[r²SCAN] P₁₆Pt₁₆WY₁₅ in Fmm2: cell volume = 3590 Å³, number of formula units Z = 4
[r²SCAN] As₄CrIr₃K₂ in C222: unit cell volume = 437.2 Å³, number of formula units Z = 2, volume per atom = 21.86 Å³
[PBEsol] CoFeMnPd in P4mm: volume of the unit cell = 50.44 Å³, number of atoms in the cell = 4
[r²SCAN] HfLi₂Se₃ in C2/m: volume of the conventional unit cell = 492.5 Å³, number of formula units Z = 4